Calculated properties

We ran r2SCAN+rVV10 on NpNa5Se6 (space group C2/m, monoclinic) and found that its spin polarization P at the Fermi energy is 100 %.

When Mn6CaAs4 (space group P-6m2, hexagonal) is calculated with r²SCAN, the spin polarization P at the Fermi energy is 100 %.

When CuNiIO6 (space group P42nm) is calculated with r²SCAN, the spin polarization P at the Fermi energy is -100 %.

We ran r²SCAN on YAg2CuF8 (space group P-1) and found that its spin polarization P at the Fermi energy is 100 %.